Q: What does r²SCAN+rVV10 with HSE06 band edges give for Fddd Sc2Se3(001) on Pnma YAlO3(001)?
A: The valence offset (film less substrate) is 3.45 eV and the conduction offset (film less substrate) is -2.65 eV.

Task: estimate the DFT-r2SCAN result for InAg3Y4 (R-3m, rhombohedral).
Answer: resistivity times mean free path along worst axis 16.2 ×10⁻¹⁶ Ω m²

Task: estimate the r²SCAN+SOC result for Hf2Mn2Al (P4/mbm).
Answer: magnetic anisotropy constant 1.50 MJ/m³, magnetic anisotropy energy 0.41 meV per magnetic atom, magnetic anisotropy field 5.4 T, magnetic hardness parameter 1.95, bound on the energy product 98 kJ/m³ and spin magnetisation 0.70 T

Q: What does r²SCAN+rVV10 with HSE06 band edges give for Te on the Sb site (Te_{Sb}) in SbAsSe3 (Pnma, orthorhombic) (Δμ at the growth limit of lowest defect ΔH_f)?
A: The formation energy with Fermi level in mid gap is 0.34 eV.

Q: What does DFT-HSE06 give for MgLa3S (Pmmm)?
A: The calculated band gap is 0.00 eV.

Q: What does r²SCAN+rVV10 give for the Pd3S(001)/La2SiO5(010) interface?
A: The shortest distance across is 2.03 Å.

Task: estimate the r²SCAN+rVV10 result for PdMgBa2 (R3m, rhombohedral).
Answer: cohesive energy 2.99 eV/atom and density 4.19 g/cm³

Task: estimate the DFT-r2SCAN result for Pt4Cu3Hg2 (Cmmm).
Answer: net moment 0.00 μB per atom

Task: estimate the DFT-r2SCAN result for a pair made of a missing Ge atom and a missing Ge atom (V_{Ge}–V_{Ge}) in zinc-blende Si0.5Ge0.5 (atomically ordered alloy) (remark: v_Ge–v_Ge(0) can rearrange into a lower defect; v_Ge–v_Ge(-1) can rearrange into a lower defect).
Answer: transition level above valence band (0/-1) 0.22 eV

Task: estimate the rev-vdW-DF2 result for PbCuSr (P6_3/mmc, hexagonal).
Answer: density of states within about 0.2 eV of the Fermi level 0.846 states/eV per atom

Task: estimate the r²SCAN+rVV10 result for ordered LaTe0.2S0.8 (Immm, orthorhombic).
Answer: states at the Fermi level per eV per atom of its element (La 5d) 0.80, states at the Fermi level per eV per atom of its element (La 4f) 0.20, states at the Fermi level per eV per atom of its element (Te 5s) 0.003, states at the Fermi level per eV per atom of its element (Te 5p) 0.072 and states at the Fermi level per eV per atom of its element (S 3p) 0.064

Q: What does r²SCAN shifted to the HSE06 gap give for Sr3SbBO3 (P6_3/mmc, hexagonal)?
A: The refractive index at long wavelengths is 2.20, the electronic permittivity is 4.86, the refractive index at 589 nm is 2.39, the birefringence at long wavelengths is 0.025, the birefringence at 589 nm is 0.066 and the Abbe number is 7.3.

Q: What does r²SCAN+SOC give for MgV4Ir5 (P4/mmm)?
A: The spin magnetisation is 0.13 T.

Q: What does BEEF-vdW give for InRh3Mg2 (Cmmm, orthorhombic)?
A: The volume is 16.1 Å³ per atom.

Q: What does PET-OMat-S (machine-learned potential) give for Ni3IrLu2 (R-3m, rhombohedral)?
A: The lowest optical phonon at the zone centre (negative if imaginary) is 81.37 cm⁻¹.

Q: What does DFT-HSE06 give for antisite Cu on the Ge sublattice (Cu_{Ge}) in wurtzite-stannite HgCu2GeS4 (remark: further charges may be stable)?
A: The transition level above valence band (-1/-2) is 0.76 eV and the transition level below conduction band (-1/-2) is 0.42 eV.